{"formula": "non-crystalline (Al2O3)0.418(HfO2)0.582", "xc": "r2SCAN+rVV10", "remark": "a learned potential made the glass; this method failed its lab check; its conductivities tend to be low", "Allen–Feldman thermal conductivity κAF at 300 K [W/m-K]": 0.964, "α(300 K) [mm²/s]": 0.379}